1. CoGa5Tb [P4/mmm]: r2SCAN unscreened plasma energy of the conduction electrons 4.80 eV, smallest principal value of unscreened ħω_p 3.62 eV, lowest plasmon excitation energy 14.93 eV, fraction of incident sunlight absorbed by an opaque specimen 42 %, T_lum (film thickness 10 nm) 16 %, hyperbolic bandwidth 0.00 eV
2. Al2CuFeRh4 [P4/mmm]: r2SCAN+SOC orbital contribution to the Cu magnetic moment with spins oriented along the c axis 0.000 Bohr magnetons, orbital magnetic moment of copper with spins along the a axis -0.003 Bohr magnetons
3. yttrium digermanate (Y2Ge2O7) [C2/m]: r2SCAN B/G ratio 2.64, longitudinal sound velocity 6.53 km/s, transverse speed of sound 3.28 km/s, Debye sound velocity vD 3.68 km/s, θD 453 K, amorphous limit of the lattice thermal conductivity 1.2 W/(m K)
4. sodium octahydridotriborate (NaB3H8) [Pmn21], negative charge carriers (e⁻): r2SCAN+SOC thermopower at 600 K for a doping level of 1e+18 cm⁻³ -699 μV/K, thermopower at 600 K for a doping level of 1e+19 cm⁻³ -501 μV/K, thermopower at 600 K for a doping level of 1e+20 cm⁻³ -303 μV/K, thermopower at 600 K for a doping level of 1e+21 cm⁻³ -118 μV/K
5. Pd14VZn [P4/mmm]: r2SCAN V 3d orbital occupancy per atom 3.6, centroid of the occupied V 3d PDOS (EF = 0) -2.10 eV, Pd 4d orbital occupancy per atom 9.3, centroid of the occupied Pd 4d PDOS (EF = 0) -2.67 eV, Zn 3d orbital occupancy per atom 10, centroid of the occupied Zn 3d PDOS (EF = 0) -7.00 eV
6. O8Sr2V3 (100) surface [C2/m], outermost layer Sr, subsurface 4 O: r2SCAN+U (remark: The ionisation energy lies outside the usual range, so it may be wrong) outward shift δz of outer Sr atoms with respect to mid-slab -0.36 Å
7. Ag2GeP2 [I-42d]: r2SCAN zz component of the P electric-field-gradient tensor in its principal axis system -4.94 ×10²¹ V/m², EFG asymmetry parameter η at the P site 0.86
8. Ruddlesden–Popper O7Sr3V2: r2SCAN+U (remark: the magnetic order is undecided) max. atomic moment 0.75 Bohr magnetons, magnetisation μ0M 0.00 T
9. bcc elemental chromium (211) surface, outermost layer Cr, subsurface Cr: r2SCAN m_loc of the uppermost Cr sites 3.27 Bohr magnetons
10. Pb2HgSnTe4 [P2/m]: PBEsol compression modulus 47 GPa
11. Sc4SiSe3 [I4/mmm], (100) surface, 13.5 Å film: LDA WF 3.7 eV
12. Ca2HfO4 [Pbam]: r2SCAN mean on-site force constant Φii of Ca 153 N/m, mean on-site force constant Φii of Hf 356 N/m, mean on-site force constant Φii of O 176 N/m
13. Cl2CrHO [C2/c]: r2SCAN+U E_form -1.5 eV per atom
14. InN5W2 [P-3]: r2SCAN volume 16 Å3/atom
15. C6H12BO4N2Br [P1]: r2SCAN+rVV10 abs(CQ) for Br 27.2 MHz, highest zero-field quadrupole resonance frequency of the Br nuclei 15.1 MHz
16. YRuRhGa2 [I-4m2]: r2SCAN average Bader volume of Y 15.7 Å³, average Bader volume of Ru 21.1 Å³, average Bader volume of Rh 20.6 Å³, average Bader volume of Ga 15.8 Å³